{"formula": "MgZnSe2", "sg": "P-6m2", "xc": "PBEsol+D3", "conventional cell volume [Å³]": 92.90, "number of formula units Z": 1}
{"formula": "tetragonal MgAg₂SnSe₄", "sg": "I4̄2m", "xc": "DFT-r2SCAN", "conventional cell volume [Å³]": 438.7, "number of formula units Z": 2}
{"formula": "tetragonal DyOI", "sg": "P4/nmm", "xc": "r²SCAN+rVV10", "conventional cell volume (6 atoms) [Å³]": 140.2}
{"formula": "orthorhombic Ag₂HfTiO₅", "sg": "Cmm2", "xc": "DFT-r2SCAN", "conventional cell volume (Z = 12) [Å³]": 1488, "volume per atom [Å³]": 13.78}
{"formula": "triclinic TiNbNi₈Ga₂", "sg": "P1̄", "xc": "DFT-r2SCAN", "conventional cell volume (12 atoms) [Å³]": 143.2}
{"formula": "Li3MnBr5", "sg": "P1", "xc": "r²SCAN+U", "conventional cell volume [Å³]": 251.5, "number of atoms in the cell": 9}
{"formula": "NaVN2", "sg": "R-3m", "xc": "DFT-r2SCAN", "conventional cell volume (hexagonal axes, 12 atoms) [Å³]": 121.9}
{"formula": "orthorhombic lutetium orthoniobate (LuNbO₄)", "sg": "Cmcm", "xc": "r²SCAN+D3(BJ)", "conventional cell volume [Å³]": 367.4, "number of atoms in the cell": 24}
{"formula": "orthorhombic La₂Pd₂Si", "sg": "Immm", "xc": "DFT-PBEsol", "conventional cell volume [Å³]": 215.1, "number of formula units Z": 2}
{"formula": "monoclinic CoInO₄", "sg": "P2₁/c", "xc": "DFT-PBEsol", "conventional cell volume [Å³]": 125.5, "number of atoms in the cell": 12, "volume per atom [Å³]": 10.46}
{"formula": "Pd2AuAg", "sg": "C2/m", "xc": "DFT-PBE", "conventional cell volume (Z = 2) [Å³]": 132.0}
{"formula": "C15 TiFe₂", "xc": "DFT-r2SCAN", "conventional cell volume (Z = 8) [Å³]": 318.2}
{"formula": "rhombohedral TiSn₂Se₃S₃", "sg": "R3", "xc": "r²SCAN+D3(BJ)", "conventional cell volume (hexagonal axes) [Å³]": 640.0, "number of formula units Z": 3}
{"formula": "V3(PO4)4", "sg": "P21/c", "xc": "r²SCAN+U", "conventional cell volume (Z = 2) [Å³]": 576.4, "volume per atom [Å³]": 12.53}
{"formula": "monoclinic K₄B₅N₅F₄", "sg": "Pc", "xc": "DFT-r2SCAN", "conventional cell volume (Z = 2) [Å³]": 499.7, "volume per atom [Å³]": 13.88}
{"formula": "hexagonal trifluorosulfonium tetrafluoroborate ((SF₃)(BF₄))", "sg": "P6₃mc", "xc": "HSE06+D3", "conventional cell volume (18 atoms) [Å³]": 295.9}
{"formula": "1T-niobium(IV) telluride", "sg": "P3̄m1", "xc": "BEEF-vdW", "conventional cell volume (3 atoms) [Å³]": 84.71}
{"formula": "HgGa4As4Se", "sg": "R3m", "xc": "PET-MAD-S 1.6+D3(BJ) (machine-learned potential)", "conventional cell volume (hexagonal axes) [Å³]": 707.2, "number of formula units Z": 3}
{"formula": "AgInTe2", "sg": "I-42d", "xc": "PET-OMAD-S (machine-learned potential)", "conventional cell volume [Å³]": 530.6, "number of formula units Z": 4}
{"formula": "tetragonal ScZr₂HgN", "sg": "P4/mmm", "xc": "PET-OMat-S (machine-learned potential)", "conventional cell volume (5 atoms) [Å³]": 89.83}
{"formula": "orthorhombic LaSbS₃", "sg": "Pnma", "xc": "DFT-r2SCAN", "conventional cell volume (Z = 4) [Å³]": 501.2, "volume per atom [Å³]": 25.06}
{"formula": "simple cubic elemental tin", "xc": "DFT-HSE06", "conventional cell volume (1 atom) [Å³]": 28.40}
{"formula": "tetragonal Rb₂ZnO₂", "sg": "I4/mmm", "xc": "DFT-PBEsol", "conventional cell volume [Å³]": 226.6, "number of formula units Z": 2, "volume per atom [Å³]": 22.66}
{"formula": "orthorhombic CoPdAgIn", "sg": "Pmmm", "xc": "vdW-DF-C09", "remark": "doubtful: it relaxed to a cell whose proportions differ from the given one's by over 8%", "conventional cell volume [Å³]": 61.71, "number of atoms in the cell": 4}